DFT results

[r²SCAN] (001)-oriented Ag2CuP4O12 surface [No. 15], top layer O, then O and P: outward shift δz of outer O atoms with respect to mid-slab = -0.11 angstrom